monoclinic C10H24N2O4 (#12) | r2SCAN+rVV10 (remark: elastically unstable) | second-order elastic constant C46 2.9 GPa
orthorhombic Ba2MnTe3 (#62) | r2SCAN+rVV10 | second-order elastic constant C44 18.3 GPa | second-order elastic constant C55 19.0 GPa | second-order elastic constant C66 24.1 GPa
orthorhombic Rh2SiY (#63) | r²SCAN | second-order elastic constant C11 206 GPa | second-order elastic constant C12 119 GPa | second-order elastic constant C13 120 GPa | second-order elastic constant C22 225 GPa | second-order elastic constant C23 140 GPa | second-order elastic constant C33 232 GPa
monoclinic B2KO6Sb (#9) | r²SCAN | second-order elastic constant C46 35.9 GPa
monoclinic F3O2Os (#7) | r2SCAN+rVV10 | second-order elastic constant C46 3.4 GPa
monoclinic O9P3Rh (#9) | r²SCAN | second-order elastic constant C11 133 GPa | second-order elastic constant C12 55.4 GPa | second-order elastic constant C13 33.6 GPa | second-order elastic constant C22 156 GPa | second-order elastic constant C23 57.9 GPa | second-order elastic constant C33 103 GPa
monoclinic BCuF5 (#15) | r²SCAN | second-order elastic constant C46 -0.7 GPa
AuSeBr (Pnma) | r2SCAN+rVV10 | second-order elastic constant C11 50.5 GPa | second-order elastic constant C12 16.0 GPa | second-order elastic constant C13 25.6 GPa | second-order elastic constant C22 40.4 GPa | second-order elastic constant C23 26.4 GPa | second-order elastic constant C33 62.4 GPa
tetragonal AgMgPd2 (#123) | r²SCAN | second-order elastic constant C11 174 GPa | second-order elastic constant C12 79.9 GPa | second-order elastic constant C13 118 GPa | second-order elastic constant C33 145 GPa | second-order elastic constant C44 76.4 GPa | second-order elastic constant C66 48.6 GPa
monoclinic Al3N3Ti4Y2 (#15) | r²SCAN | second-order elastic constant C11 293 GPa | second-order elastic constant C12 65.3 GPa | second-order elastic constant C13 64.6 GPa | second-order elastic constant C22 292 GPa | second-order elastic constant C23 65.4 GPa | second-order elastic constant C33 279 GPa
wurtz-stannite Cu2FeS4Si | r²SCAN | second-order elastic constant C44 29.2 GPa | second-order elastic constant C55 28.4 GPa | second-order elastic constant C66 29.9 GPa
orthorhombic B5O12Sc3 (#53) | r²SCAN | second-order elastic constant C11 506 GPa | second-order elastic constant C12 108 GPa | second-order elastic constant C13 144 GPa | second-order elastic constant C22 383 GPa | second-order elastic constant C23 85.2 GPa | second-order elastic constant C33 391 GPa
tetragonal Hf3Pt4Sb4 (#121) | r²SCAN | second-order elastic constant C11 185 GPa | second-order elastic constant C12 100 GPa | second-order elastic constant C13 98.7 GPa | second-order elastic constant C33 183 GPa | second-order elastic constant C44 59.9 GPa | second-order elastic constant C66 67.7 GPa
monoclinic B6Ge3O17Rb4 (#9) | r²SCAN | second-order elastic constant C11 96.3 GPa | second-order elastic constant C12 22.8 GPa | second-order elastic constant C13 7.5 GPa | second-order elastic constant C22 104 GPa | second-order elastic constant C23 20.3 GPa | second-order elastic constant C33 88.4 GPa
orthorhombic CuSiTa (#62) | r²SCAN | second-order elastic constant C11 352 GPa | second-order elastic constant C12 152 GPa | second-order elastic constant C13 119 GPa | second-order elastic constant C22 331 GPa | second-order elastic constant C23 168 GPa | second-order elastic constant C33 311 GPa
rhombohedral CN4Ti8 (#166) | r²SCAN | second-order elastic constant C11 401 GPa | second-order elastic constant C12 116 GPa | second-order elastic constant C13 113 GPa | second-order elastic constant C33 368 GPa | second-order elastic constant C44 77.2 GPa | second-order elastic constant C14 10.3 GPa